tetragonal SrMgInGe₂ (I-4m2); r²SCAN (remark: metallic, and in good metals electrons carry most of the heat); bulk over shear modulus: 2.45; longitudinal sound speed: 3.92 km/s; transverse sound speed: 2.02 km/s; mean sound speed: 2.26 km/s; Debye temperature: 232 K; minimum lattice thermal conductivity: 0.53 W/(m K)
orthorhombic Sr₂MgP₂ (Ibam); r2SCAN+rVV10; bulk over shear modulus: 1.97; longitudinal sound speed: 5.08 km/s; transverse sound speed: 2.79 km/s; mean sound speed: 3.11 km/s; Debye temperature: 311 K; minimum lattice thermal conductivity: 0.67 W/(m K)
La3LuBeS7 (P63); r²SCAN; bulk over shear modulus: 1.70; longitudinal sound speed: 4.45 km/s; transverse sound speed: 2.56 km/s; mean sound speed: 2.84 km/s; Debye temperature: 295 K; minimum lattice thermal conductivity: 0.65 W/(m K)
triclinic SrZn(OH)₄·H₂O (P-1); r²SCAN; bulk over shear modulus: 2.98; longitudinal sound speed: 4.29 km/s; transverse sound speed: 2.07 km/s; mean sound speed: 2.32 km/s; Debye temperature: 321 K; minimum lattice thermal conductivity: 1.0 W/(m K)